DFT results

According to HSE06, the complex formed by C incorporated on the P sublattice and Cd incorporated on the In sublattice in InP (indium phosphide) (remark: C_P–Cd_In(+2) can rearrange into a lower defect; the host may rearrange around C_P–Cd_In(+2); C_P–Cd_In can rearrange into a lower defect; shallow levels aren't counted) has a highest stable charge of 2 e. At the HSE06 level, the complex formed by P incorporated on the Se sublattice and a W vacancy in 2H-WSe₂ (remark: P_Se–v_W(+1) can rearrange into a lower defect; P_Se–v_W can rearrange into a lower defect; shallow levels aren't counted) shows a highest stable charge of 1 e. At the HSE06 level, the complex formed by Al incorporated on the Sn sublattice and In incorporated on the Sn sublattice in rutile SnO₂ (remark: Al_Sn–In_Sn(+2) can rearrange into a lower defect; the host may rearrange around Al_Sn–In_Sn(+2); shallow levels aren't counted) shows a highest stable charge of 2 e. According to HSE06, the complex formed by As incorporated on the Ge sublattice and an O vacancy in tetragonal GeO₂ (remark: shallow levels aren't counted) has a highest stable charge of 3 e and a lowest stable charge of -1 e. According to HSE06, Al on Zr's site next to Y on Zr's site in monoclinic ZrO2 [P21/c] (remark: the host may rearrange around Al_Zr–Y_Zr(0); shallow levels aren't counted) has a highest stable charge of 0 e. At the HSE06 level, a substitutional Ag impurity in Si (remark: shallow levels aren't counted) shows a highest stable charge of 1 e and a lowest stable charge of -2 e. At the HSE06 level, the complex formed by N incorporated on the P sublattice and a P vacancy in GaP (gallium phosphide) (remark: N_P–v_P can rearrange into a lower defect; shallow levels aren't counted) shows a highest stable charge of 3 e. At the HSE06 level, the complex formed by Mg incorporated on the Si sublattice and Zr incorporated on the Si sublattice in α-quartz SiO₂ [P3₂21] (remark: Mg_Si–Zr_Si(0) has rearranged away from the named sites; the host may rearrange around Mg_Si–Zr_Si(0); shallow levels aren't counted) shows a highest stable charge of 0 e. According to HSE06, the complex formed by Ag incorporated on the Zn sublattice and an interstitial Li atom in ZnO (zinc oxide) (remark: shallow levels aren't counted) has a highest stable charge of 1 e and a lowest stable charge of 0 e. At the HSE06 level, F on C's site next to Si on C's site in 4H-SiC [P63mc] (remark: shallow levels aren't counted) shows a highest stable charge of 3 e and a lowest stable charge of -1 e. At the HSE06 level, the complex formed by Ga incorporated on the Cd sublattice and In incorporated on the Cd sublattice in CdTe (cadmium telluride) (remark: shallow levels aren't counted) shows a highest stable charge of 2 e and a lowest stable charge of 0 e. According to HSE06, the complex formed by C incorporated on the B sublattice and C incorporated on the B sublattice in zinc-blende BN (remark: shallow levels aren't counted) has a highest stable charge of 2 e. According to HSE06, C on O's site next to Ti on Ga's site in β-Ga2O3 [C2/m] (remark: C_O–Ti_Ga(+6) has rearranged away from the named sites; C_O–Ti_Ga(+6) may not be converged; the host may rearrange around C_O–Ti_Ga(+6); shallow levels aren't counted) has a highest stable charge of 6 e. At the HSE06 level, the complex formed by a Ga-on-As antisite defect and S incorporated on the As sublattice in GaAs (gallium arsenide) (remark: shallow levels aren't counted) shows a highest stable charge of 1 e and a lowest stable charge of -1 e. At the HSE06 level, the complex formed by Zr incorporated on the Hf sublattice and an interstitial H atom in baddeleyite-type HfO₂ (remark: shallow levels aren't counted) shows a highest stable charge of 1 e and a lowest stable charge of -1 e. At the HSE06 level, a vacancy of La next to interstitial H in hexagonal La2O3 [P-3m1] (remark: the host may rearrange around v_La–H_i(+1); shallow levels aren't counted) shows a highest stable charge of 1 e. According to HSE06, the complex formed by an interstitial H atom and an interstitial H atom in α-SnO (remark: shallow levels aren't counted) has a highest stable charge of 2 e and a lowest stable charge of 0 e.